Simulation summary

TaBe$_3$ [No. 166] was studied in r2SCAN, where its elastic constant (C11) equals 360 GPa, its elastic constant (C12) equals 67.8 GPa, its elastic constant (C13) equals 79.2 GPa, its elastic constant (C33) equals 357 GPa, its elastic constant (C44) equals 163 GPa and its elastic constant (C14) equals -4.3 GPa. S substituting for O (site 8 of 8) in MgCd3Zn4O8 [Pm] (1 in 16) was studied in HSE06, where its lattice constant a equals 5.970 Å, its lattice constant b equals 3.419 Å, its lattice constant c equals 10.87 Å, its mean distance from the doped site to its 4 nearest neighbours equals 2.308 Å and its change in volume per atom equals 3.136 %. Y2HfS5 [Pnma] was studied in r2SCAN, where its bulk over shear modulus equals 1.85, its longitudinal sound speed equals 5.47 km/s, its transverse sound speed equals 3.07 km/s, its mean sound speed equals 3.41 km/s, its Debye temperature equals 373 K and its minimum lattice thermal conductivity equals 0.87 W/(m K). The dilute limit of Pd doping in TaNb$_8$ [No. 139] was studied in r2SCAN, where its heat of solution of Pd equals -0.87 eV, its heat of solution of Pd at saturation equals 0.12 eV and its change of volume by one atom of Pd equals -4.3 Å³. LiClO$_4$ [No. 62] was studied in r2SCAN, where its cohesive energy equals 3.02 eV per atom. Within r2SCAN, CaBiF$_5$ [No. 14] is found to have an energy above hull of 39 meV/atom, a cohesive energy of 4.52 eV/atom, a density of 5.69 g/cm³ and a formation energy with spin-orbit coupling of -3.190 eV/atom. Within TM, neutral antisite silver on the niobium sublattice in a sheet of TaNbAgS$_4$ (28-atom simulation cell) is found to have a density of states within about 0.4 eV of the Fermi level of 0.434 states/eV per atom. ZrFe$_4$Ge$_2$ [No. 58] was studied in r2SCAN, where its states at the Fermi level per eV per atom of its element (Zr 4d) equals 0.59, its states at the Fermi level per eV per atom of its element (Fe 3d) equals 0.43, its states at the Fermi level per eV per atom of its element (Ge 4s) equals 0.015 and its states at the Fermi level per eV per atom of its element (Ge 4p) equals 0.22. Within r2SCAN+U shifted to the HSE06 gap, Ba2CoO4 [Pnma] is found to have an onset of direct absorption at 1 per μm of 3.23 eV, a calculated onset above band gap of 0.04 eV, an onset of direct absorption at 10 per μm of 3.40 eV, a direct absorption at 589 nm of 0.00 per μm and an efficiency of an ideal solar cell 0.5 μm thick by direct absorption of 2.6 %. Within r2SCAN, VMn$_2$Al$_3$ [No. 99] is found to have a net moment of 0.4 μB/atom. CaBi2O4 [C2/m] was studied in r2SCAN, where its energy of formation equals -1.8 eV/atom. Within r2SCAN, Y$_3$AgGa$_2$ [No. 123] is found to have a states at the Fermi level per eV per atom of its element (Y 4d) of 0.89, a states at the Fermi level per eV per atom of its element (Ag 4d) of 0.10, a states at the Fermi level per eV per atom of its element (Ga 4s) of 0.039 and a states at the Fermi level per eV per atom of its element (Ga 4p) of 0.34. Within HSE06, a hafnium–oxygen divacancy in zircon-type HfSiO$_4$ is found to have a transition level above valence band (0/-2) of 1.72 eV, a transition level below conduction band (0/-2) of 5.52 eV, a transition level above valence band (-2/-3) of 4.77 eV and a transition level below conduction band (-2/-3) of 2.47 eV. Yttrium-site sodium in cubic Y$_2$O$_3$ [No. 206] (Wyckoff site 8a, x = 0, y = 0, z = 0) was studied in r2SCAN with HSE06 band edges (remark: further charges may be stable), where its emission width at 300 K (electron capture at charge -1) equals 0.64 eV. Within r2SCAN, CaFe$_2$Al$_9$ [No. 191] is found to have a states at the Fermi level per eV per atom of its element (Ca 3d) of 0.079, a states at the Fermi level per eV per atom of its element (Fe 3d) of 0.26 and a states at the Fermi level per eV per atom of its element (Al 3p) of 0.090. Within r2SCAN+rVV10, YZrSb [No. 129] is found to have a colour CIELAB (L*) of 69, a colour CIELAB (a*) of 0.00, a colour CIELAB (b*) of -3 and a colour CIELAB (C*) of 3. Within r2SCAN, Sc$_3$NiIr$_2$ [No. 65] is found to have a width of hyperbolic range of 0.00 eV and a mean interband ε2 from 800 to 2500 nm of 38. LiVCl$_3$ [No. 12] was studied in r2SCAN + spin-orbit coupling, where its magnetic anisotropy constant equals 0.024 MJ/m³. TiNiPdIn [No. 216] was studied in r2SCAN, where its plasma frequency equals 3.93 eV, its rms Fermi velocity equals 3.23 ×10⁵ m/s and its resistivity times mean free path equals 10.9 ×10⁻¹⁶ Ω m². Within r2SCAN, alpha-Mg$_2$V$_2$O$_7$(010) (terminated by O (out of MgO$_5$) over V, O, MgO$_4$ (out of MgO$_5$) and Mg, from the bulk band edges) is found to have a surface ionization energy of 8.6 eV. PdPtNi6 [P-6m2] (1 + 1 superlattice) was studied in r2SCAN, where its energy of formation equals 0.0 eV/atom. Within r2SCAN, Li$_{12}$As$_2$BiP [No. 44] (uniaxially strained by -2.4% along [010]) is found to have a mean electron mass of 0.29 m_e. Sc$_5$GaP$_6$ [No. 123] was studied in PBEsol, where its density of states within about 0.4 eV of the Fermi level equals 0.239 states/eV per atom. MoNi$_3$ [No. 223] was studied in HSE06, where its lowest optical phonon at the zone centre (negative if imaginary) equals 128.0 cm⁻¹. dolomite-type SrSn(BO$_3$)$_2$(10$\bar{1}$4) (terminated by O over O and B) was studied in r2SCAN, where its filled surface states above valence top equals 0.68 eV, its empty surface states below conduction bottom equals 0.46 eV and its tensile surface stress averaged over directions equals 1.6 N/m. InGaSe$_3$ [No. 194] was studied in PBEsol, where its volume equals 25 Å³/atom. Within r2SCAN, amorphous Hf82Si18 oxide (remark: a learned potential made the glass) is found to have a static dielectric constant of 15.423. Within r2SCAN+rVV10, Y6C2I7 [C2/m] is found to have a calculated band gap with spin-orbit coupling of 0.00 eV. Na$_2$BaSnO$_4$ [No. 121] was studied in r2SCAN+D3(BJ), where its hole mass (harmonic mean over directions) equals 1.672 m_e and its highest zone-centre vibration of the computed cell equals 642.9 cm⁻¹. ordered NbSe$_{1.5}$Te$_{0.5}$ [No. 187] was studied in rVV10, where its elastic constant C33 equals 48.30 GPa, its elastic constant C44 equals 5.17 GPa and its Poisson's ratio (Hill average) equals 0.354. Within r2SCAN, ordered Mg$_{0.75}$Hg$_{0.25}$S [No. 31] is found to have a hole mass (along a) of 1.1 m_e, a hole mass (along c) of 2.5 m_e and a hole mass (along b) of 3.3 m_e. Within r2SCAN, a film of RhBi$_2$ on 3C-SiC(001) is found to have an interface energy of 1.39 J/m².